Mo6CdSe8 (space group R-3, #148), (10-11) surface plane by r²SCAN (remark: on (10−11), C next to Cd, O to Mo) => r2SCAN activation energy for dissociation of adsorbed CO2 1.97 eV, kinetic barrier to dissociative adsorption of CO2 gas with the r2SCAN meta-GGA 1.608 eV, r2SCAN transition-state energy for CO2 dissociation 1.61 eV